Q: What does r2SCAN+SOC give for Br4 Cd1 Cs1 Li1 [P2₁/m]?
A: The valence-band spin splitting is 0.00 meV, the coefficient α of the SOC-induced valence-band spin splitting is 0.00 eV Å, the spin splitting of the conduction band is 0.00 meV and the CB spin-splitting coefficient α is 0.00 eV Å.

Q: What does r2SCAN+U give for H1 K1 Mn2 O9 P2 [P2₁/m] (remark: without LO-TO splitting)?
A: The highest Γ-point phonon frequency is 3572 1/cm.

Q: What does r²SCAN give for Ba1 In4 Pd4 [I4/m]?
A: The volume-normalised absorption cross-section of a small spherical particle in water over 400–700 nm is 24 μm²/μm³ and the volume-normalised absorption cross-section of a small spherical particle in water over 700–1350 nm is 7.4 μm²/μm³.

Task: estimate the r2SCAN+rVV10 and r2SCAN result for Cd2GeSiAs4 [I-4].
Answer: average high-frequency dielectric constant ε∞ 12.63

Task: estimate the r2SCAN+rVV10 result for Y4SbAsTe2 [P2/m].
Answer: perceptual lightness L* 59, a* -2, CIE b* -7 and chroma in the CIE L*a*b* colour space 7

Q: What does r²SCAN give for Ta4 V9 [R3̄m]?
A: The maximum ρλ over the transport axes is 22.4 ×10⁻¹⁶ Ω m² and the spin polarization of the current is -12 %.

Q: What does r²SCAN give for CsRbSeF6 [P3m1]?
A: The CBM effective mass is 2.00 m₀.

Q: What does r²SCAN give for In5 Pt1 Y3 [P6̄2m]?
A: The mean Bader basin volume V_Bader of Y is 17.5 Å3, the mean Bader basin volume V_Bader of Pt is 27.5 Å3 and the mean Bader basin volume V_Bader of In is 27.3 Å3.

Task: estimate the PBEsol+D3 result for Ba1 Rb2 Se4 Si1 [I4̄2m].
Answer: E_f -1.2 eV/atom

Task: estimate the r²SCAN result for Au1 In1 La3 Mg2 Pt2 [Amm2].
Answer: Au 5d PDOS per atom integrated over occupied states 9.6, occupied Au 5d band center relative to the Fermi level -5.13 eV, In 5s PDOS per atom integrated over occupied states 1.3, occupied In 5s band center relative to the Fermi level -5.59 eV, In 5p PDOS per atom integrated over occupied states 2.3 and occupied In 5p band center relative to the Fermi level -2.26 eV

Task: estimate the r2SCAN+rVV10 result for Sn₀.₅₈Zn₀.₂₇W₀.₁₅Ox glass (remark: a learned potential made the glass).
Answer: isochoric specific heat capacity from harmonic phonons at 500 K 0.443 kJ/(kg K) and isochoric specific heat capacity from harmonic phonons at 600 K 0.458 kJ/(kg K)

Task: estimate the GGA-PBEsol result for Bi1 Ca2 O6 Ta1 [C2/m].
Answer: isotropic aggregate VS 2.884 km s⁻¹ and Debye temperature from elastic wave velocities 400.9 K